Computed values

Task: estimate the HSE06 result for InSbS₄ (P2/m).
Answer: ε∞ 6.92, refractive index (RI) 2.63, birefringence δ 0.438, electronic zero-frequency reflectivity R(0) 0.202 and electronic polarizability 21.9 Å³ per formula unit

Q: What does r²SCAN give for KP₄N₇ (Pnma)?
A: The ε∞ is 3.84, the ε_ion is 4.67, the refractive index (RI) is 1.96, the birefringence δ is 0.018, the electronic zero-frequency reflectivity R(0) is 0.105 and the electronic polarizability is 16.4 Å³ per formula unit.

Q: What does HSE06 give for CaTeO₄ (Pbcn)?
A: The ε∞ is 3.13, the refractive index (RI) is 1.77, the birefringence δ is 0.137, the electronic zero-frequency reflectivity R(0) is 0.077 and the electronic polarizability is 8.24 Å³ per formula unit.

Q: What does r²SCAN give for BaSrBiSbO6 (R3)?
A: The ε∞ is 4.76, the ε_ion is 25.4, the refractive index (RI) is 2.18, the birefringence δ is 0.067, the electronic zero-frequency reflectivity R(0) is 0.138 and the electronic polarizability is 20.3 Å³ per formula unit.

Task: estimate the r²SCAN result for YSc₂N₃ (Immm).
Answer: ε∞ 10.2, ε_ion 89.5, refractive index (RI) 3.19, birefringence δ 0.063, electronic zero-frequency reflectivity R(0) 0.274 and electronic polarizability 13.5 Å³ per formula unit

Task: estimate the r2SCAN+U and HSE06 result for CrV₃O₉ (C2/c).
Answer: ε∞ 4.04, ε_ion 4.72, refractive index (RI) 2.01, birefringence δ 0.032, electronic zero-frequency reflectivity R(0) 0.113 and electronic polarizability 23.4 Å³ per formula unit

Q: What does r2SCAN+U and HSE06 give for A-site-ordered spinel CuInCr₄Se₈?
A: The ε∞ is 9.75, the ε_ion is 1.80, the refractive index (RI) is 3.12, the birefringence δ is 0.000, the electronic zero-frequency reflectivity R(0) is 0.265 and the electronic polarizability is 53.9 Å³ per formula unit.

Task: estimate the HSE06 result for SrLa₅F₁₇ (P1).
Answer: ε∞ 2.52, refractive index (RI) 1.59, birefringence δ 0.010, electronic zero-frequency reflectivity R(0) 0.052 and electronic polarizability 26.4 Å³ per formula unit

Task: estimate the r²SCAN result for Cu₂ZrTeSeS (C2/m).
Answer: ε∞ 11.1, ε_ion 3.50, refractive index (RI) 3.33, birefringence δ 0.897, electronic zero-frequency reflectivity R(0) 0.290 and electronic polarizability 25.3 Å³ per formula unit

Q: What does HSE06 give for In₂VTe₄ (P3̄m1)?
A: The ε∞ is 8.00, the refractive index (RI) is 2.83, the birefringence δ is 0.057, the electronic zero-frequency reflectivity R(0) is 0.228 and the electronic polarizability is 38.5 Å³ per formula unit.

Task: estimate the r2SCAN+U and HSE06 result for Nb₄VO₁₂ (P1).
Answer: ε∞ 4.96, ε_ion 32.2, refractive index (RI) 2.23, birefringence δ 0.075, electronic zero-frequency reflectivity R(0) 0.145 and electronic polarizability 29.2 Å³ per formula unit

Q: What does HSE06 give for BaSrSnSe4 (Ama2)?
A: The ε∞ is 5.28, the refractive index (RI) is 2.30, the birefringence δ is 0.073, the electronic zero-frequency reflectivity R(0) is 0.155 and the electronic polarizability is 31.7 Å³ per formula unit.

Q: What does r2SCAN and r2SCAN+rVV10 give for Ba₂Sr₂P₂O (I4/mmm)?
A: The ε∞ is 6.88, the ε_ion is 23.4, the refractive index (RI) is 2.62, the birefringence δ is 0.174, the electronic zero-frequency reflectivity R(0) is 0.201 and the electronic polarizability is 31.1 Å³ per formula unit.

Q: What does r2SCAN+U and HSE06 give for FeAlO3 (R-3)?
A: The ε∞ is 4.33, the ε_ion is 10.2, the refractive index (RI) is 2.08, the birefringence δ is 0.058, the electronic zero-frequency reflectivity R(0) is 0.123 and the electronic polarizability is 5.89 Å³ per formula unit.

Q: What does HSE06 give for zircon-type HoAsO₄?
A: The ε∞ is 3.22, the refractive index (RI) is 1.79, the birefringence δ is 0.111, the electronic zero-frequency reflectivity R(0) is 0.081 and the electronic polarizability is 7.85 Å³ per formula unit.

Task: estimate the r²SCAN result for CdBeSe₂ (Cm).
Answer: ε∞ 6.15, ε_ion 3.33, refractive index (RI) 2.48, birefringence δ 0.087, electronic zero-frequency reflectivity R(0) 0.181 and electronic polarizability 13.5 Å³ per formula unit

Q: What does HSE06 give for CaCoGe2O6 (C2/c)?
A: The ε∞ is 3.37, the refractive index (RI) is 1.84, the birefringence δ is 0.040, the electronic zero-frequency reflectivity R(0) is 0.087 and the electronic polarizability is 12.6 Å³ per formula unit.

Q: What does r2SCAN and r2SCAN+rVV10 give for RbAs (P2₁2₁2₁)?
A: The ε∞ is 6.43, the ε_ion is 3.38, the refractive index (RI) is 2.53, the birefringence δ is 0.810, the electronic zero-frequency reflectivity R(0) is 0.189 and the electronic polarizability is 10.4 Å³ per formula unit.

Task: estimate the HSE06 result for Na₄MoO₂N₂ (P1̄).
Answer: ε∞ 3.05, refractive index (RI) 1.75, birefringence δ 0.150, electronic zero-frequency reflectivity R(0) 0.074 and electronic polarizability 13.0 Å³ per formula unit

Task: estimate the HSE06 result for half-Heusler FeTiTe.
Answer: ε∞ 17.3, refractive index (RI) 4.16, birefringence δ 0.000, electronic zero-frequency reflectivity R(0) 0.375 and electronic polarizability 10.1 Å³ per formula unit

Task: estimate the r2SCAN and HSE06 result for CuSc2B4O10 (P21/c).
Answer: ε∞ 3.65, ε_ion 7.78, refractive index (RI) 1.91, birefringence δ 0.068, electronic zero-frequency reflectivity R(0) 0.098 and electronic polarizability 16.0 Å³ per formula unit

Task: estimate the r2SCAN and r2SCAN+rVV10 result for Li2Nb4O11 (C2/m) (remark: has imaginary modes).
Answer: ε∞ 3.92, refractive index (RI) 1.98, birefringence δ 0.199, electronic zero-frequency reflectivity R(0) 0.108, electronic polarizability 26.2 Å³ per formula unit and highest polar LO phonon frequency 1029 cm⁻¹

Q: What does r2SCAN and r2SCAN+rVV10 give for TeSe₄ (Cc)?
A: The ε∞ is 10.9, the ε_ion is 5.65, the refractive index (RI) is 3.29, the birefringence δ is 1.087, the electronic zero-frequency reflectivity R(0) is 0.286 and the electronic polarizability is 29.4 Å³ per formula unit.

Task: estimate the r2SCAN and r2SCAN+rVV10 result for HfGeS₃ (Pnma).
Answer: ε∞ 7.20, ε_ion 8.52, refractive index (RI) 2.68, birefringence δ 0.452, electronic zero-frequency reflectivity R(0) 0.209 and electronic polarizability 18.5 Å³ per formula unit